Calculated properties

AuCu₄Y in No. 216 by r²SCAN -> elastic constant (C11) 192 GPa, elastic constant (C12) 99.8 GPa, elastic constant (C44) 42.3 GPa
CeNiB₂O₆ in No. 148 by HSE -> sizes of the largest moments within atomic spheres (Ni) 1.74 μB